With DFT (PBEsol), we obtain for HfIr3 (Pm-3m) (+1.2% biaxial strain in the (001) plane) (remark: without LO-TO splitting) a highest optical phonon frequency at Γ of 175 1/cm.
With DFT (PBEsol), we obtain for TaRuCN (P3m1) a mean atomic volume of 10.5 Å³/atom.